We ran r²SCAN on Zr53Hf34P13 glass (remark: a learned potential made the glass; some cells are partly ordered) and found that its ρ_KG(300 K) is 177 μΩ cm.